Calculated properties

Task: estimate the r2SCAN meta-GGA result for monoclinic La4Ni5Cu2 (P2/m).
Answer: C46 2.8 GPa

Task: estimate the r2SCAN meta-GGA result for cubic Sc4IrGa12 (Im-3m).
Answer: C11 182 GPa, C12 57.4 GPa and C44 52.0 GPa

Task: estimate the r2SCAN meta-GGA result for monoclinic Mg16MnAl12 (Cm).
Answer: C46 0.5 GPa

Q: What does r2SCAN meta-GGA give for monoclinic PtSi2 (C2/m)?
A: The C44 is 25.4 GPa, the C55 is 106 GPa, the C66 is 49.6 GPa, the C15 is -35.2 GPa, the C25 is 22.9 GPa and the C35 is -19.5 GPa.

Task: estimate the r2SCAN meta-GGA result for Y4TiO4Se4 (C2/m).
Answer: C11 120 GPa, C12 46.2 GPa, C13 55.9 GPa, C22 184 GPa, C23 41.1 GPa and C33 148 GPa

Q: What does r2SCAN meta-GGA give for trigonal HfZr3In2C2 (P3m1)?
A: The C11 is 271 GPa, the C12 is 66.0 GPa, the C13 is 62.8 GPa, the C33 is 240 GPa, the C44 is 81.9 GPa and the C14 is 0.7 GPa.

Task: estimate the r2SCAN meta-GGA result for monoclinic SrBOF3 (P21/c).
Answer: C46 -5.1 GPa

Q: What does r2SCAN meta-GGA give for monoclinic Sc2Pt2SbAs (Pm)?
A: The C11 is 213 GPa, the C12 is 82.1 GPa, the C13 is 81.6 GPa, the C22 is 205 GPa, the C23 is 90.1 GPa and the C33 is 205 GPa.

Task: estimate the r2SCAN meta-GGA result for NbRuSb half-Heusler.
Answer: C11 282 GPa, C12 132 GPa and C44 72.0 GPa

Q: What does r2SCAN+rVV10 give for monoclinic InAs2Se6 (C2/c)?
A: The C11 is 52.3 GPa, the C12 is 20.6 GPa, the C13 is 13.3 GPa, the C22 is 24.6 GPa, the C23 is 5.3 GPa and the C33 is 23.7 GPa.

Q: What does r2SCAN meta-GGA give for monoclinic CoMn2Se4 (C2/m)?
A: The C46 is 1.0 GPa.

Task: estimate the r2SCAN+U result for monoclinic CaFe2F10 (Pc).
Answer: C44 20.9 GPa, C55 13.5 GPa, C66 21.3 GPa, C15 -0.6 GPa, C25 2.2 GPa and C35 -14.1 GPa

Q: What does r2SCAN meta-GGA give for orthorhombic Ca4PdAg3 (Pmm2)?
A: The C11 is 52.3 GPa, the C12 is 35.4 GPa, the C13 is 26.5 GPa, the C22 is 66.3 GPa, the C23 is 34.8 GPa and the C33 is 69.9 GPa.

Task: estimate the r2SCAN meta-GGA result for orthorhombic Y2CoGa (Amm2).
Answer: C44 7.5 GPa, C55 32.8 GPa and C66 47.4 GPa

Q: What does r2SCAN meta-GGA give for tetragonal Ti2CrAu (P4/mmm)?
A: The C11 is 206 GPa, the C12 is 99.3 GPa, the C13 is 115 GPa, the C33 is 175 GPa, the C44 is 63.5 GPa and the C66 is 50.2 GPa.

Q: What does r2SCAN meta-GGA give for TaWMo4 (Cmmm)?
A: The C44 is 106 GPa, the C55 is 155 GPa and the C66 is 105 GPa.

Task: estimate the r2SCAN+U result for LiVSi2O6 (C2/c).
Answer: C11 192 GPa, C12 109 GPa, C13 84.8 GPa, C22 197 GPa, C23 69.5 GPa and C33 295 GPa

Task: estimate the r2SCAN meta-GGA result for Heusler GdPd2In.
Answer: C11 146 GPa, C12 92.1 GPa and C44 27.2 GPa

Task: estimate the r2SCAN meta-GGA result for monoclinic La8CoIr2 (C2/m).
Answer: C44 11.5 GPa, C55 17.6 GPa, C66 18.2 GPa, C15 -1.4 GPa, C25 4.1 GPa and C35 -2.0 GPa

Task: estimate the r2SCAN meta-GGA result for tetragonal ZnSiN2 (I-42d).
Answer: C11 330 GPa, C12 148 GPa, C13 171 GPa, C33 313 GPa, C44 183 GPa and C66 164 GPa

Q: What does r2SCAN meta-GGA give for trigonal Y3NS2 (P-3m1)?
A: The C11 is 204 GPa, the C12 is 63.5 GPa, the C13 is 80.7 GPa, the C33 is 181 GPa, the C44 is 93.0 GPa and the C14 is 22.3 GPa.

Q: What does r2SCAN+rVV10 give for SnSb11 (P3m1)?
A: The C11 is 90.9 GPa, the C12 is 32.8 GPa, the C13 is 23.0 GPa, the C33 is 39.2 GPa, the C44 is 22.8 GPa and the C14 is -9.4 GPa.

Task: estimate the r2SCAN meta-GGA result for monoclinic Nb2CoP (P21/m).
Answer: C11 407 GPa, C12 152 GPa, C13 141 GPa, C22 359 GPa, C23 169 GPa and C33 338 GPa

Task: estimate the r2SCAN meta-GGA result for rhombohedral Y4Zn3In (R-3m).
Answer: C11 123 GPa, C12 42.0 GPa, C13 29.7 GPa, C33 130 GPa, C44 34.1 GPa and C14 -13.5 GPa

Task: estimate the r2SCAN meta-GGA result for monoclinic La2IrZn (P21/m) (remark: elastically unstable).
Answer: C46 -5.4 GPa

Task: estimate the r2SCAN meta-GGA result for chalcopyrite CuInSe2 (I-42d).
Answer: C11 79.5 GPa, C12 51.9 GPa, C13 52.2 GPa, C33 80.5 GPa, C44 33.4 GPa and C66 33.0 GPa

Task: estimate the r2SCAN+rVV10 result for monoclinic YAgMgTe3 (P21/m).
Answer: C46 0.3 GPa

Q: What does r2SCAN meta-GGA give for TiMo8 (C2/m)?
A: The C46 is 31.1 GPa.

Q: What does r2SCAN meta-GGA give for La2Au3Zn4Ga (P-4m2)?
A: The C11 is 112 GPa, the C12 is 72.3 GPa, the C13 is 84.5 GPa, the C33 is 114 GPa, the C44 is 29.4 GPa and the C66 is 8.4 GPa.

Q: What does r2SCAN+rVV10 give for TeS2O8 (C2/m)?
A: The C44 is 17.4 GPa, the C55 is 28.8 GPa, the C66 is 3.2 GPa, the C15 is -16.6 GPa, the C25 is -7.1 GPa and the C35 is -2.1 GPa.

Q: What does r2SCAN+rVV10 give for triclinic C8H7N5O2 (P-1)?
A: The C24 is 5.7 GPa, the C25 is -1.4 GPa, the C26 is 0.0 GPa, the C34 is 11.6 GPa, the C35 is -1.9 GPa and the C36 is -0.9 GPa.

Task: estimate the r2SCAN meta-GGA result for monoclinic AgCr5S8 (P21/m).
Answer: C46 0.2 GPa